[DFT-r2SCAN] BaNi2P4 in I4/mmm: interband contribution to ε_2 at 3 eV = 10, interband contribution to ε_2 at 5 eV = 6.3
[MACE-MPA-0 (machine-learned potential)] Ni3In4 in C2/m: formation energy = -0.11 eV/atom
[DFT-r2SCAN] Ba2Zr3O8 in C2/m: static dielectric constant = 17.4
[DFT-r2SCAN] orthorhombic magnesium germanium nitride, Pd substitutional on Ge, 1 of 8 replaced: energy of substitution = 5.69 eV